First-principles data

V$_{3}$HfO$_{9}$ (C2), double counting: following, bands: r2scan, kelvin: 600 / r2SCAN+DMFT at 600 K, paramagnetic / E$_{g}$ (DMFT, paramagnetic): 1.3 eV / largest dynamically screened local magnetic moment along a single axis in the paramagnetic phase (DMFT): 0.97 μB / maximum DMFT instantaneous local moment √⟨m_z²⟩: 1.59 μB